DFT results

We ran hybrid DFT (HSE06) on Cs3MnZr7Cl20 (R-3c) and found that its calculated smallest valence-to-conduction band separation at the same k-point is 1.99 eV and its calculated band gap with SOC is 1.95 eV.
When a sheet of SnTeS4 (Pmn21) (1 layer) is calculated with rVV10, the energy of cleavage is 0.4 J/m^2.
We ran vdW-DF-cx on tetragonal spinel Mn3O4 and found that its Mn spin magnetic moment m_s is 3.69 Bohr magnetons. As measured, it has an ordered moment of 4.34 μB (hausmannite, for Mn, 4.7 K, tetrahedral A site).
When a vacancy of Ga next to a vacancy of Sb in zinc-blende GaSb (F-43m) is calculated with hybrid DFT (HSE06) (remark: shallow levels aren't counted), the highest stable q is 0 e and the most negative thermodynamically stable charge state is -2 e.